Calculated properties

Formula  Space group  Theory  Atomic volume [A^3/atom]
Hf1 Se2 Sn1 Te2  P-3m1  rev-vdW-DF2  28.9
Au5 La8 Rh1  I-4  r²SCAN  28.9